Calculated properties

As measured, TiSi (Pnma) has a Young's modulus of 214.84 GPa.
Q: What does r²SCAN give for TiSi (titanium monosilicide) (I4<sub>1</sub>/amd, tetragonal)?
A: The modulus of rigidity is 96 GPa and the elastic modulus (E) is 238 GPa.

Q: What does r²SCAN give for Pd<sub>2</sub>Ti<sub>2</sub>Hf (I4/mmm, tetragonal)?
A: The modulus of rigidity is 49.1 GPa, the elastic modulus (E) is 133 GPa, the Poisson ratio is 0.35, the density is 9.71 g/cc and the bulk modulus of elasticity is 146 GPa.

Q: What does r²SCAN+U give for MoTaMgO<sub>6</sub> (P4<sub>2</sub>nm, tetragonal)?
A: The modulus of rigidity is 97.9 GPa, the elastic modulus (E) is 252 GPa, the Poisson ratio is 0.28, the density is 6.54 g/cc, the bulk modulus of elasticity is 194 GPa and the A<sub>U</sub> is 0.93.

Q: What does r²SCAN give for NiTiZr<sub>2</sub> (P4mm, tetragonal)?
A: The modulus of rigidity is 38.6 GPa, the elastic modulus (E) is 104 GPa, the Poisson ratio is 0.35, the density is 6.64 g/cc, the bulk modulus of elasticity is 117 GPa and the A<sub>U</sub> is 0.60.

Experiment gives NaBiO3 (R-3) a density of 6.5 g/cm³ (given as relative density).
Q: What does r²SCAN give for ilmenite NaBiO3 (R-3)?
A: The modulus of rigidity is 31.7 GPa, the elastic modulus (E) is 82.4 GPa, the Poisson ratio is 0.30, the density is 6.49 g/cc, the bulk modulus of elasticity is 60.0 GPa and the A<sub>U</sub> is 1.3.

Task: estimate the r²SCAN+U result for post-spinel V<sub>2</sub>NaO<sub>4</sub>.
Answer: modulus of rigidity 79 GPa and elastic modulus (E) 203 GPa

Task: estimate the r²SCAN result for ZrPd3Zn2 (P4/mmm).
Answer: modulus of rigidity 45.6 GPa, elastic modulus (E) 124 GPa, Poisson ratio 0.37, density 9.78 g/cc, bulk modulus of elasticity 153 GPa and A<sub>U</sub> 2.2

Q: What does r²SCAN give for Sn<sub>3</sub>Ba<sub>5</sub> (I4/mcm, tetragonal)?
A: The modulus of rigidity is 14.6 GPa, the elastic modulus (E) is 36.2 GPa, the Poisson ratio is 0.23, the density is 4.90 g/cc, the bulk modulus of elasticity is 22.2 GPa and the A<sub>U</sub> is 0.36.

Q: What does r²SCAN+rVV10 give for Cd<sub>4</sub>Hg<sub>4</sub>PoTe<sub>7</sub> (F-43m, cubic)?
A: The modulus of rigidity is 13 GPa and the elastic modulus (E) is 35 GPa.

Q: What does r²SCAN give for Cu<sub>2</sub>NiCo (R3m, rhombohedral)?
A: The modulus of rigidity is 74.1 GPa, the elastic modulus (E) is 196 GPa, the Poisson ratio is 0.32, the density is 9.18 g/cc, the bulk modulus of elasticity is 187 GPa and the A<sub>U</sub> is 1.9.

Task: estimate the r²SCAN+rVV10 result for C<sub>11</sub>H<sub>10</sub>N<sub>2</sub>O<sub>4</sub> (P-1, triclinic).
Answer: modulus of rigidity 6.6 GPa, elastic modulus (E) 17.2 GPa, Poisson ratio 0.30, density 1.51 g/cc, bulk modulus of elasticity 12.3 GPa and A<sub>U</sub> 7.4

Q: What does r²SCAN+rVV10 give for C<sub>10</sub>H<sub>10</sub>N<sub>2</sub>O<sub>3</sub> (P-1, triclinic)?
A: The modulus of rigidity is 8.7 GPa, the elastic modulus (E) is 23.0 GPa, the Poisson ratio is 0.33, the density is 1.63 g/cc, the bulk modulus of elasticity is 17.7 GPa and the A<sub>U</sub> is 7.5.